We ran r2SCAN meta-GGA on Ni8Ge2B3 (Pmmn) and found that its elastic constant (C11) is 264 GPa, its elastic constant (C12) is 177 GPa, its elastic constant (C13) is 174 GPa, its elastic constant (C22) is 363 GPa, its elastic constant (C23) is 151 GPa and its elastic constant (C33) is 336 GPa.

We ran r2SCAN meta-GGA on V4Ru5Ir (C2/m, no. 12) and found that its elastic constant (C46) is -19.4 GPa.